DFT results

Task: estimate the a learned potential, harmonic, at constant volume, without any electrons' part, on a structure that the potential relaxed and DFT didn't result for La<sub>7</sub>In<sub>3</sub>O<sub>2</sub> (space group Cmmm).
Answer: constant-volume heat capacity C<sub>V</sub> at 298 K (MLIP, harmonic approximation) 286 J/(mol K)

Q: What does a learned potential, harmonic, at constant volume, without any electrons' part, on a structure that the potential relaxed and DFT didn't give for GdZnSi (space group P-6m2)?
A: The constant-volume heat capacity C<sub>V</sub> at 298 K (MLIP, harmonic approximation) is 69.3 J/(mol K).

Q: What does a learned potential, harmonic, at constant volume, without any electrons' part, on a structure that the potential relaxed and DFT didn't give for ZnTiN2 (space group P3m1)?
A: The constant-volume heat capacity C<sub>V</sub> at 298 K (MLIP, harmonic approximation) is 74.8 J/(mol K).

Task: estimate the PET-MAD, harmonic, at constant volume, on a structure that the potential relaxed and DFT didn't result for SrLaCuN<sub>2</sub> (space group Cmcm).
Answer: constant-volume heat capacity C<sub>V</sub> at 298 K (MLIP, harmonic approximation) 109.0 J/(mol K)

Q: What does a learned potential, harmonic, at constant volume, without any electrons' part, on a structure that the potential relaxed and DFT didn't give for TiTc2Ru2Si3 (space group I-42d)?
A: The constant-volume heat capacity C<sub>V</sub> at 298 K (MLIP, harmonic approximation) is 177.6 J/(mol K).

Task: estimate the PET-MAD, harmonic, at constant volume, on a structure that the potential relaxed and DFT didn't result for Sc<sub>2</sub>WO<sub>5</sub> (space group C2/m).
Answer: constant-volume heat capacity C<sub>V</sub> at 298 K (MLIP, harmonic approximation) 152.8 J/(mol K)

Task: estimate the a learned potential, harmonic, at constant volume, without any electrons' part, on a structure that the potential relaxed and DFT didn't result for In<sub>2</sub>TiSe<sub>5</sub> (space group P-1).
Answer: constant-volume heat capacity C<sub>V</sub> at 298 K (MLIP, harmonic approximation) 190.4 J/(mol K)

Task: estimate the PET-MAD, harmonic, at constant volume, on a structure that the potential relaxed and DFT didn't result for NiGaTe<sub>2</sub> (space group P3m1).
Answer: constant-volume heat capacity C<sub>V</sub> at 298 K (MLIP, harmonic approximation) 95.6 J/(mol K)

Q: What does PET-OMat, harmonic, at constant volume, on a structure that the potential relaxed and DFT didn't give for Ca3La2N4 (space group C2/m)?
A: The constant-volume heat capacity C<sub>V</sub> at 298 K (MLIP, harmonic approximation) is 198.0 J/(mol K).

Task: estimate the a learned potential, harmonic, at constant volume, on a structure that the potential relaxed and DFT didn't result for Gd<sub>2</sub>GaSbO<sub>7</sub> (space group Imma).
Answer: constant-volume heat capacity C<sub>V</sub> at 298 K (MLIP, harmonic approximation) 210 J/(mol K)

Task: estimate the PET-MAD, harmonic, at constant volume, on a structure that the potential relaxed and DFT didn't result for Mg<sub>3</sub>W<sub>5</sub>Ag<sub>2</sub> (space group P4/nmm).
Answer: constant-volume heat capacity C<sub>V</sub> at 298 K (MLIP, harmonic approximation) 236 J/(mol K)

Q: What does a learned potential, harmonic, at constant volume, without any electrons' part, on a structure that the potential relaxed and DFT didn't give for C40 VSi2 (space group P6422)?
A: The constant-volume heat capacity C<sub>V</sub> at 298 K (MLIP, harmonic approximation) is 62.4 J/(mol K).
When it is measured, the heat capacity is 15.379 cal/(mol K) (298 K).